Simulation summary

Crystal & Symmetry & Method & Result \\
\hline
TaS₂H & R3m & rev-vdW-DF2 & lowest zone-center optical phonon frequency (negative if imaginary) 255.8 cm-1 \\
Dy₃SnC & Pm3̄m & r2SCAN & reflection dip wavelength λ_dip 440 nm; minimum reflectance of the dip 37 % \\